Crystal & Symmetry & Case & Method & Result \\
\hline
Y4Sb3P & Cmmm & - & r2SCAN+rVV10 & computed electronic band gap Eg with SOC included 0.00 eV \\
SrCaBi & P4/nmm & - & r2SCAN+rVV10 & computed electronic band gap Eg with SOC included 0.00 eV \\
HfTi2B6 & P6/mmm & - & r2SCAN & computed electronic band gap Eg with SOC included 0.00 eV \\
Mg14HfCu & Amm2 & - & r2SCAN & computed electronic band gap Eg with SOC included 0.00 eV \\
Sc2ZrAu6 & C2/m & - & r2SCAN & computed electronic band gap Eg with SOC included 0.00 eV \\
Pd2AuBi & P4/mmm & - & r2SCAN & computed electronic band gap Eg with SOC included 0.00 eV \\
CdZnSe (25.7% Cd) & F-43m & random mixed crystal & HSE06 & computed electronic band gap Eg with SOC included 2.03 eV; computed bowing parameter b of the energy gap 0.43 eV \\
Pt2InBi & P-6m2 & - & HSE06 & computed electronic band gap Eg with SOC included 0.00 eV \\
CaAu5Ge2 & Immm & - & r2SCAN & computed electronic band gap Eg with SOC included 0.00 eV \\
Ca2InSn & P4/mmm & - & r2SCAN & computed electronic band gap Eg with SOC included 0.00 eV \\
Ca3Rh2Bi4 & C2/m & - & r2SCAN+rVV10 & computed electronic band gap Eg with SOC included 0.00 eV \\
LaPd2Sn & P6_3/mmc & - & r2SCAN & computed electronic band gap Eg with SOC included 0.00 eV \\
BiSbS3 & Pnma & random alloy & HSE06 & computed electronic band gap Eg with SOC included 1.61 eV; computed bowing parameter b of the energy gap 0.18 eV; bowing parameter b (with SOC) 0.49 eV \\
Sc6Ge2SiTe3 & C2/m & - & r2SCAN & computed electronic band gap Eg with SOC included 0.00 eV \\
TaNb4W3 & Pmna & - & r2SCAN & computed electronic band gap Eg with SOC included 0.00 eV \\
RbPbMn2Br8 & P-3 & - & r2SCAN+U+rVV10 & computed electronic band gap Eg with SOC included 0.00 eV \\
InSb0.933N0.067 & F-43m & random mixed crystal & HSE06 & computed electronic band gap Eg with SOC included 0.00 eV \\
CuBSSe & I-42d & random alloy & HSE06 & computed electronic band gap Eg with SOC included 2.42 eV; computed bowing parameter b of the energy gap 0.59 eV \\
Pb2ZnCoO6 & R3 & - & r2SCAN+U & computed electronic band gap Eg with SOC included 0.00 eV \\
PdBiAs & P213 & - & HSE06 & computed electronic band gap Eg with SOC included 0.00 eV \\
HfIr3Al2 & P4/mmm & - & r2SCAN & computed electronic band gap Eg with SOC included 0.00 eV \\
Cu2ZnSn0.625Ge0.375S4 & I-4 & random mixed crystal & HSE06 & computed electronic band gap Eg with SOC included 1.48 eV; computed bowing parameter b of the energy gap 0.19 eV \\
Sc0.492Y0.508N & Fm-3m & random alloy & HSE06 & computed electronic band gap Eg with SOC included 1.03 eV; computed minimum direct band gap over the sampled k-points 1.71 eV; computed bowing parameter b of the energy gap -0.15 eV \\
Sr3Pt2Sb4 & C2/m & - & r2SCAN+rVV10 & computed electronic band gap Eg with SOC included 0.00 eV \\
Th2Fe2Sn2C & C2/m & - & r2SCAN & computed electronic band gap Eg with SOC included 0.00 eV \\
PtB & R-3m & - & r2SCAN & computed electronic band gap Eg with SOC included 0.00 eV \\
FeAuCl5 & P-1 & - & r2SCAN+U+rVV10 & computed electronic band gap Eg with SOC included 0.00 eV \\
La0.125Sc0.875VO4 & I4_1/amd & random mixed crystal & HSE06 & computed electronic band gap Eg with SOC included 4.14 eV; computed bowing parameter b of the energy gap 0.70 eV \\
TaNbPt2 & Cmmm & - & r2SCAN & computed electronic band gap Eg with SOC included 0.00 eV \\
Ba2GeSbSe5 & Cmc2_1 & - & HSE06 & computed electronic band gap Eg with SOC included 0.00 eV \\
La6Sb3As2Te & C2/m & - & r2SCAN+rVV10 & computed electronic band gap Eg with SOC included 0.00 eV \\
Ta4MnGe & P4/mcc & - & r2SCAN & computed electronic band gap Eg with SOC included 0.00 eV \\